DFT results

Calculations on P63/mmc Ti(10-10) on I-42d AgAlTe2(110) with r2SCAN+rVV10 (remark: this method failed a lab check: work of separation) yield an interface separation energy of 2.32 J/m².
With r²SCAN, we obtain for the (100) surface of Lu2BeSi (P21/m) a surface energy of 1.05 J/m².
With r2SCAN + spin-orbit coupling, we obtain for Sc2ZrFe9 (#166) a MAE density of -0.70 MJ/m³, a MCA energy of -0.082 meV per magnetic atom and a spin-only magnetisation of 1.25 T.
Calculations on Rb2Pm2PaSe6 (#12) with r2SCAN+rVV10 yield an n-type DOS effective mass of 1.5 m_0, a Nc at 300 K of 4.4e+19 cm^-3, an energy offset of the next same-spin conduction band of 0.01 eV, a ΔE from CBM to opposite-spin CBM of 0.08 eV, a valence band DOS mass of 12 m_0 and an effective valence band density of states (300 K) of 1e+21 cm^-3.
Calculations on CdZnHg2STe3 (#38) (under biaxial strain of -0.8% in the (001) plane) with Stillinger-Weber (force field) yield a wavenumber of the lowest-lying optical phonon at the Brillouin zone centre (negative if imaginary) of 43.85 cm^-1.
With r2SCAN with HSE06 band edges, we obtain for Cl_O in scandium orthovanadate (#63) (Wyckoff position 8f (0, 0.24, 0.04), at the chemical potential limit most favorable to the defect) (remark: further charges may be stable) a ΔEf(q = +1) with the Fermi energy at the VBM of -1.70 eV and a ΔEf(q = 0) with the Fermi energy at the VBM of 1.56 eV.
With r2SCAN+rVV10, we obtain for Pd(100) [Fm-3m] on a SrTiO3(100) [Pm-3m] substrate (remark: this method failed a lab check: work of separation) an interface separation energy of 1.87 J/m².
With r2SCAN with HSE06 band edges, we obtain for Mn_Ca in calcium nitride fluoride (#227) an emission FWHM at 300 K for electron capture in charge state +2 of 0.52 eV.
Calculations on NaSnP (R3m) with HSE yield a computed smallest direct band-gap energy Eg,dir of 1.90 eV.
With r²SCAN, we obtain for ZnGa11 (#191) a Fermi-level density of states of 0.36 per eV per atom.
Calculations on PuH2CP2O6 (#12) with r2SCAN+U yield a Vzz at the C nucleus of 0.46 ×10²¹ V/m², a carbon electric field gradient (EFG) asymmetry parameter of 0.68, a Vzz at the P nucleus of 2.79 ×10²¹ V/m² and a phosphorus electric field gradient (EFG) asymmetry parameter of 0.37.
Calculations on Li_Sr in distorted perovskite strontium hafnium sulfide with r2SCAN with HSE06 band edges (remark: further charges may be stable) yield an E(1-/3+) - E_VBM of 0.61 eV and an E_CBM - E(1-/3+) of 1.71 eV.
With HSE06 fit to orders, Monte Carlo, we obtain for alpha-nickel sulphide (transition: Néel) a Néel temperature from HSE06 energy mapping of 756 K. When it is measured, the Néel temperature is 260 K (NiAs type (B8_1), quenched metastable phase, first-order transition on cooling).
Calculations on MnPt2Cu (#139) with r²SCAN yield a magnetic moment of 0.00 Bohr magnetons per atom.
Calculations on CoRhSb2 (#164) with r2SCAN + spin-orbit coupling yield a m_orb(Rh) for M ∥ a of 0.010 Bohr magnetons.
Calculations on NaLiIn2I4 (P2/m) with r2SCAN+rVV10 shifted to the HSE06 gap yield a computed absorption edge offset above Eg of 0.88 eV, an E_onset (direct absorption, α = 10/μm) of 3.51 eV, an absorption coefficient at 589 nm from direct transitions of 0.00 per μm and a maximum theoretical PV efficiency for a 0.5-micrometer-thick absorber (direct absorption only) of 3.5 %.